Simulation summary

According to r2SCAN, Y2CoCu (Amm2) has a quadrupole coupling size (Cu) of 33.8 MHz and a highest NQR line (Cu) of 17.0 MHz.
At the r2SCAN level, Ac2Zr2O7 (Fd-3m) shows a highest phonon frequency of 718 cm-1, a mean phonon frequency of 300 cm-1, a Debye temperature of the mean phonon frequency of 575 K, a widest phonon gap of 102 cm-1, a zero point energy of 55.8 meV/atom and an isochoric specific heat at 298 K of 0.300 J/(g K).
According to SCAN+rVV10, CTe2 (Cmce) has a computed smallest direct gap of 0.758 eV.
At the HSE06+SOC level, Y2GeNbN5 (Cmc21) shows a undoped Seebeck coefficient with scattering by density of states (600 K) of -612 μV/K and a undoped Seebeck coefficient with scattering by density of states (900 K) of -479 μV/K.
At the r²SCAN+rVV10 with HSE06 band edges level, a vacancy on the cadmium sublattice (VCd) in Cd2ZnTe2Se (Cmc21) (remark: further charges may be stable) shows a unpaired electrons (charge +2) of 0.00, a unpaired electrons (charge 0) of 0.00, a unpaired electrons (charge -1) of 1 and a unpaired electrons (charge -2) of 0.00.
At the r2SCAN level, TiCo4Ga3 (I4/mmm) shows a largest atomic moment of 0.96 μB, a magnetisation of 0.00 T, a size of the spin polarisation at Fermi level of 0.00 % and a lead of parallel spins over the best other order of -40 meV per magnetic atom.
At the SevenNet-0 (machine-learned potential) level, RbIrSbO6 (P312) (+1.8% shear strain between [11-20] and [0001]) shows an energy relative to the unstrained cell of 0.228 meV/atom and a shear stress of 0.231 GPa.
At the r2SCAN level, Mg14CuZn (P-6m2) shows a permittivity at 633 nm (ε1) of -35 and a permittivity at 633 nm (ε2) of 13.
According to r2SCAN, KLiCu2Br4 (I222) has a lowest optical phonon at the zone centre (negative if imaginary) of 35.88 cm⁻¹, a mean electronic relative permittivity of 3.316 and a long-wavelength refractive index (mean over directions) of 1.821.
According to r²SCAN+U, MgMnF5 (P-1) (at 300 kelvin) has a lattice thermal conductivity within one 100 nm grain (a) of 3.3 W/(m K), a lattice thermal conductivity within one 100 nm grain (b) of 3.4 W/(m K) and a lattice thermal conductivity within one 100 nm grain (c) of 2.5 W/(m K).
According to r²SCAN+rVV10, RbCeAuS3 (Cmcm) has a computed band gap of 0.94 eV.
At the r2SCAN level, BaCa3F8 (Pm-3m) shows an electronic permittivity of 2.23, an ionic permittivity of 6.06, a refractive index of 1.49, a birefringence of 0.000, a reflectance below the gap of 0.039 and an electronic polarisability of 12.5 Å³ per formula unit.
According to r2SCAN, PdSiF6 (R-3) has a rms displacement at 298 K (Pd, c) of 0.081 Å, a rms displacement at 298 K (Pd, perpendicular to c) of 0.082 Å, a rms displacement at 298 K (Si, c) of 0.074 Å, a rms displacement at 298 K (Si, perpendicular to c) of 0.078 Å, a rms displacement at 298 K (F, c) of 0.109 Å and a rms displacement at 298 K (F, perpendicular to c) of 0.104 Å.
At the r2SCAN level, Fe2IrGe (F-43m) shows a shear modulus of 53.0 GPa, a Young's modulus of 146 GPa, a Poisson ratio of 0.38, a density of 12.1 g/cm³, a hydrostatic bulk modulus of 205 GPa and a universal anisotropy index of 5.2.
At the r²SCAN+rVV10 level, TlHfH2Cl8 (C2/m) shows an interband ε2 (0.5 eV) of 0.00, an interband ε2 (0.75 eV) of 0.00, an interband ε2 (1 eV) of 0.01, an interband ε2 (1.25 eV) of 0.07, an interband ε2 (1.5 eV) of 0.20 and an interband ε2 (2 eV) of 0.42.
At the r²SCAN+rVV10 level, Pbcn Mo2C(101) on Pnma MoO3(100) (remark: this method failed a lab check: work of separation) shows a work of separation of 2.52 J/m².
According to HSE06, Au2AgIn2Sn (P-4m2) (-0.75% biaxial strain in the (001) plane) has a lowest optical phonon at the zone centre (negative if imaginary) of 40.09 cm⁻¹.
At the GLLB-SC level, CdB2O4 (I4/m) (uniaxially strained by -2.4% along [001]) shows a hole mass (harmonic mean over directions) of 1.593 m_e.
At the r²SCAN+rVV10 level, a cubic Cu3VSe4 (110)/rhombohedral Ba3V2O8 (01-12) junction shows a shortest distance across of 1.84 Å.
According to r2SCAN, La2NiCu5 (Cmcm) has a states at the Fermi level per eV per atom of its element (La 5d) of 0.85, a states at the Fermi level per eV per atom of its element (La 4f) of 0.095, a states at the Fermi level per eV per atom of its element (Ni 3d) of 0.42 and a states at the Fermi level per eV per atom of its element (Cu 3d) of 0.080.
According to G0W0 from HSE06, ScMoO2 (C2/c) has a splitting of the conduction edge between the spins by G0W0 from HSE06 of 0.00 eV and a splitting of the valence edge between the spins by G0W0 from HSE06 of 0.00 eV.
At the r2SCAN level, MnGaIO6 (P-31c) shows a formation energy of -1.20 eV/atom.
At the r²SCAN+rVV10 level, RbUSe2 (P63/mmc) shows a magnetisation of 0.28 T and a spin polarisation at Fermi level of 100 %.
At the r²SCAN shifted to the HSE06 gap level, KAgHfSeS2 (P21/m) shows a refractive index at 589 nm (at 20° from a) of 2.54, a refractive index at 589 nm (along b) of 2.83 and a refractive index at 589 nm (at 38° from c) of 2.91.
At the r²SCAN+rVV10 level, As3Se4 (R-3m) (remark: has imaginary modes; without LO-TO splitting) shows a highest zone-center phonon frequency of 212 cm-1.
At the r²SCAN+SOC level, CdGaAlSe3S (P1) shows a valence spin splitting of 21 meV, a valence spin splitting coefficient α of 0.22 eV Å, a conduction spin splitting of 0.00 meV and a conduction spin splitting coefficient α of 0.09 eV Å.
According to r2SCAN, Y2MgIrO6 (P21/c) has a Neel temperature of 24 K, a mean field temperature of 32 K, a Curie Weiss temperature of -5.6 K, a magnon bandwidth of 24 meV, a fastest magnon speed of 7.7 km/s and a slowest magnon speed of 4.5 km/s.
According to B3LYP, Bi3O4Cl (C2/c) has a formation energy of -1.25 eV/atom.
At the r2SCAN level, IrPdSn2 (Pmc21) shows an electrons per atom (filled shells, Ir 5d) of 8.2, a band centre from the Fermi level (filled shells, Ir 5d) of -2.73 eV, an electrons per atom (filled shells, Pd 4d) of 9.3, a band centre from the Fermi level (filled shells, Pd 4d) of -3.48 eV, an electrons per atom (filled shells, Sn 5s) of 1.4 and a band centre from the Fermi level (filled shells, Sn 5s) of -7.71 eV.
According to GW (G0W0 from r²SCAN), ordered CdTe0.75Se0.25 (Pmm2) has a computed least direct gap of 1.60 eV, a quasiparticle weight at valence top of 0.77, a quasiparticle weight at conduction bottom of 0.80, a computed band gap with spin-orbit coupling of 1.39 eV and a computed least direct gap with spin-orbit coupling of 1.39 eV.
According to OFR2, ordered Ta0.5Nb0.5CoAg2 (P-4m2) has a density of states within about 0.2 eV of the Fermi level of 0.996 states/eV per atom.
At the r²SCAN+rVV10 level, the ordered CdGe0.5Si0.5As2 (110) surface (I-4) (terminated by As over CdSi, from the bulk band edges) shows a surface electron affinity of 4.47 eV.